HSE06 hybrid DFT predicts that Ba₆LiMg (I4/mmm, no. 139) has a unit cell volume of 889.3 Å³ and a number of atoms in the cell of 16.
DFT (PBEsol) predicts that ω-Zr has a unit-cell volume (3 atoms) of 66.57 Å³ and a volume per atom of 22.19 Å³.
r2SCAN meta-GGA gives CaNi₂Zn₂ (I4/mmm, no. 139) a cell volume (10 atoms) of 161.5 Å³.
r2SCAN meta-GGA predicts that HgMgSeTe (Pmm2, no. 25) has a conventional cell volume of 124.4 Å³ and a number of formula units Z of 1.
DFT-LDA predicts that Sb₂Te₃ (R-3m, no. 166) has a cell volume V (hexagonal axes, 15 atoms) of 459.9 Å³.
DFT-LDA gives Pb₂S₅SnZn₂ (R3m, no. 160) a conventional cell volume (hexagonal axes, 30 atoms) of 624.4 Å³.
r2SCAN meta-GGA gives Na2ZnGeO4 (I-42m) a cell volume (Z = 2) of 208.2 Å³.
LAK predicts that HfLi₂P₂ (P-3m1, no. 164) has a cell volume of 84.92 Å³ and a number of atoms in the cell of 5.
r2SCAN meta-GGA predicts that LaBiAl2O6 (P4/nbm) has a unit cell volume of 215.9 Å³ and a number of atoms in the cell of 20.
PET-MAD-S 1.6 (machine-learned potential) gives AgNbP₂ (R-3m, no. 166) (remark: doubtful: it relaxed to a cell whose proportions differ from the given one's by over 8%) a volume of the conventional unit cell (hexagonal axes, Z = 3) of 212.9 Å³ and a volume per atom of 17.74 Å³.
r2SCAN+U gives La₄MgMo₂O₁₂ (P-1, no. 2) a volume of the conventional unit cell of 240.2 Å³, a number of formula units Z of 1 and a volume per atom of 12.64 Å³.
DFT (PBEsol) gives ordered In₀.₇₅Al₀.₂₅P (Pmmm, no. 47) a unit-cell volume (8 atoms) of 158.3 Å³.
BEEF-vdW predicts that ClO₃Rb (R3m, no. 160) has a conventional cell volume (hexagonal axes) of 295.5 Å³ and a number of atoms in the cell of 15.
SevenNet-0 (machine-learned potential) predicts that In₄Pd₇Pt (P-1, no. 2) has a volume of the conventional unit cell of 205.8 Å³, a number of atoms in the cell of 12 and a volume per atom of 17.15 Å³.
DFT (PBEsol) gives AlGaS₃ (Cm, no. 8) a conventional cell volume of 375.4 Å³ and a number of atoms in the cell of 20.
r2SCAN meta-GGA predicts that Cu₃In (Pmmn, no. 59) has a unit-cell volume of 110.8 Å³, a number of atoms in the cell of 8 and a volume per atom of 13.85 Å³.
PET-MAD-S 1.6 (machine-learned potential) gives Y2Pt6Si (R-3m) a unit cell volume (hexagonal axes) of 479.1 Å³ and a number of formula units Z of 3.
SevenNet-0 (machine-learned potential) gives CuHfPdY (F-43m, no. 216) a unit cell volume (16 atoms) of 309.7 Å³ and a volume per atom of 19.36 Å³.
DFT (PBEsol) gives ordered Mg₀.₁₂₅Zn₀.₈₇₅O (Cm, no. 8) a unit-cell volume (32 atoms) of 379.4 Å³.
r2SCAN meta-GGA gives ZrTi2Nb6 (C2/m) a cell volume (18 atoms) of 329.8 Å³ and a volume per atom of 18.32 Å³.
r2SCAN meta-GGA predicts that Ga₂MnV (P4/mmm, no. 123) has a cell volume V (Z = 1) of 55.36 Å³.
GFN1-xTB (tight binding) predicts that SiSn (P3m1) has a conventional cell volume (6 atoms) of 163.9 Å³ and a volume per atom of 27.32 Å³.
PET-OMat-S (machine-learned potential) gives AlTi (C2/m, no. 12) a volume of the conventional unit cell of 130.3 Å³ and a number of formula units Z of 4.
r2SCAN+D4 predicts that Ga₄SSe₃ (P3m1, no. 156) has a unit cell volume of 190.8 Å³, a number of formula units Z of 1 and a volume per atom of 23.85 Å³.